DFT results

Crystal  Symmetry  Case  Method  Remark  Result
tetragonal BaO₂ (110)/tetragonal CuGaS₂ (101) heterostructure  -  -  r2SCAN+rVV10 with HSE06 band edges  -  valence band offset of BaO₂ with respect to CuGaS₂ -0.0150 eV; conduction band offset of BaO₂ with respect to CuGaS₂ 1.66 eV
SnHgCa  P6₃mc, #186  -  r2SCAN  -  mean Ca Bader volume 15.0 Å3; mean Hg Bader volume 31.4 Å3; mean Sn Bader volume 32.7 Å3
CdCl₂  R3̄m, #166  T/K = 300  r2SCAN+rVV10  -  phonon frequency at 50% of cumulative κ_lat (grain size 100 nm) 52 cm^-1; phonon frequency at 90% of cumulative κ_lat (grain size 100 nm) 142 cm^-1
Ag₄Ca(101) surface  I4/m, #87  top layer half a layer of Ag, then Ca  r2SCAN  -  vacuum work function 2.94 eV
V₃Ti₃C₂N₄  P3m1, #156  -  LDA (VWN)  -  density of states within about 0.4 eV of the Fermi energy 0.485 states/eV per atom
Na₂LuMoO₈P  Ibca, #73  substitutional Mg on the Lu site, Δμ at the growth limit of lowest defect ΔHf  r2SCAN with HSE06 band edges  further charges may be stable  formation energy at the VBM for charge state 0 1.36 eV; formation energy at the VBM for charge state -1 3.40 eV
TcO₂  P2₁/c, #14  -  r2SCAN shifted to the HSE06 gap  -  refractive index in the long-wavelength limit 3.23; high-frequency relative permittivity 10.5; index of refraction at 589 nm 3.92; optical birefringence (λ → ∞) 0.249; double refraction for 589 nm light 0.336; direct-transition absorption onset at α = 1 × 10⁴ cm⁻¹ 1.83 eV
Ba3Fe(BO3)3  R-3  -  r2SCAN+U  -  electron effective mass mn* (density of states) 25 m₀; CB effective density of states at 300 K 3.1e+21 cm^-3; separation between the lowest conduction band and the next one of the same spin 0.00 eV; energy offset to the CBM of the other spin channel 0.06 eV; mh 9.9 m₀; hole density-of-states effective mass 8.1 m₀